formula	symmetry	theory	result
triclinic Cs₂LiNbS₄	P1̄, No. 2	r2SCAN+rVV10 and r2SCAN	αe 4.91; electron polaron binding energy 110 meV; hole–LO-phonon Fröhlich coupling αh 4.41; binding energy of the hole polaron 101 meV; average longitudinal optical (LO) phonon energy 21 meV
monoclinic SiTeS	P2₁/c, No. 14	r2SCAN+rVV10 and r2SCAN	αe 0.514; electron polaron binding energy 25 meV; m*_pol (electron) 0.85 m_e; average longitudinal optical (LO) phonon energy 47 meV
Lu6Si4O17	P2/c	r2SCAN meta-GGA	αe 2.15; electron polaron binding energy 146 meV; m*_pol (electron) 0.75 m_e; hole–LO-phonon Fröhlich coupling αh 7.75; average longitudinal optical (LO) phonon energy 66 meV
tetragonal Ca₂Mg₂As₂O	I4/mmm, No. 139	r2SCAN meta-GGA	αe 0.788; electron polaron binding energy 32 meV; m*_pol (electron) 0.29 m_e; hole–LO-phonon Fröhlich coupling αh 1.12; binding energy of the hole polaron 46 meV; average longitudinal optical (LO) phonon energy 40 meV
trigonal Sr₂CaSe₃	P3̄m1, No. 164	r2SCAN+rVV10 and r2SCAN	αe 1.59; electron polaron binding energy 45 meV; m*_pol (electron) 0.54 m_e; hole–LO-phonon Fröhlich coupling αh 1.95; binding energy of the hole polaron 56 meV; polaron effective mass mp* (holes) 1.0 m_e
CsPrMo2O8	Pccm	r2SCAN meta-GGA	αe 7.30; average longitudinal optical (LO) phonon energy 37 meV
IrSbS4	C2/m	r2SCAN+rVV10 and r2SCAN	αe 0.371; electron polaron binding energy 9.0 meV; m*_pol (electron) 0.41 m_e; average longitudinal optical (LO) phonon energy 24 meV
orthorhombic BaAl₂Te₂Se₂	Cccm, No. 66	r2SCAN+rVV10 and r2SCAN	αe 1.30; electron polaron binding energy 28 meV; m*_pol (electron) 0.54 m_e; hole–LO-phonon Fröhlich coupling αh 1.84; binding energy of the hole polaron 40 meV; polaron effective mass mp* (holes) 1.1 m_e